DFT results

[r²SCAN with HSE06 band edges] Si2ON2 in Cmc21, interstitial Ta (remark: further charges may be stable): transition level ε(-3/-2) measured from the VBM = 5.68 eV, transition level ε(-3/-2) measured down from the CBM = 0.92 eV
[r²SCAN with HSE06 band edges] magnesium tin oxide (MgSn₂O₅) in Cmcm, nitrogen replacing oxygen (N_O), 8f site at (0, 0.31, 0.06): transition level ε(0/+1) measured from the VBM = 0.13 eV, transition level ε(0/+1) measured down from the CBM = 3.47 eV, transition level ε(-1/0) measured from the VBM = 2.12 eV, transition level ε(-1/0) measured down from the CBM = 1.48 eV